First-principles data

Formula & Symmetry & Functional & Result \\
\hline
AgAs & P-3m1 & r²SCAN & conventional cell volume (4 atoms) 88.49 Å³; volume per atom 22.12 Å³ \\
RbGeF$_3$ & R3m, No. 160 & PBE & conventional cell volume (hexagonal axes) 316.2 Å³; number of atoms in the cell 15; volume per atom 21.08 Å³ \\
AgCuO2 & P2/m & r2SCAN+U & conventional cell volume 101.1 Å³; number of atoms in the cell 8; volume per atom 12.64 Å³ \\
LiInSeS & Pmc21 & r²SCAN & conventional cell volume (Z = 2) 197.2 Å³ \\
AlB2-type tantalum diboride & P6/mmm, No. 191 & PET-OMAD-S (machine-learned potential) & conventional cell volume 27.10 Å³; number of atoms in the cell 3; volume per atom 9.035 Å³ \\
ordered BaTe$_{0.25}$Se$_{0.75}$ & Pm-3m, No. 221 & PBE+D4 & conventional cell volume 300.9 Å³; number of atoms in the cell 8 \\
V$_2$CaO$_4$ & P1, No. 1 & r2SCAN+U & conventional cell volume 507.8 Å³; number of formula units Z 6 \\
Zn$_4$B$_6$O$_{12}$Se & I-43m, No. 217 & r²SCAN & conventional cell volume 451.7 Å³; number of formula units Z 2 \\